{"compound": "Ag2PbSe4Zn", "space_group": "#82", "method": "PBEsol+D3(BJ)", "unit cell volume (16 atoms) [Å³]": 407.3}
{"compound": "Mg2O8Pt3", "space_group": "#160", "method": "r2SCAN", "unit cell volume (hexagonal axes, Z = 3) [Å³]": 476.2}
{"compound": "BaFe2SeS3", "space_group": "Cm", "method": "r2SCAN", "unit cell volume (14 atoms) [Å³]": 334.0}
{"compound": "ordered Rb0.75Na0.25O3", "space_group": "#121", "method": "PBE", "unit cell volume [Å³]": 594.5, "number of atoms in the cell": 32}
{"compound": "Ge2TiW2", "space_group": "#127", "method": "PBEsol", "unit cell volume [Å³]": 153.1, "number of formula units Z": 2}
{"compound": "calcite-type gallium orthoborate", "space_group": "#167", "method": "MACE-MPA-0 (machine-learned potential)", "unit cell volume (hexagonal axes) [Å³]": 269.0, "number of formula units Z": 6}
{"compound": "MgSe2", "space_group": "#140", "method": "PBEsol", "unit cell volume (12 atoms) [Å³]": 245.6}
{"compound": "AuIn3Sr", "space_group": "#42", "method": "PET-OMAD-S (machine-learned potential)", "unit cell volume (20 atoms) [Å³]": 514.3}